With r²SCAN, we obtain for RhPt2AlGa in Cmmm a unit cell volume (20 atoms) of 292.2 Å³.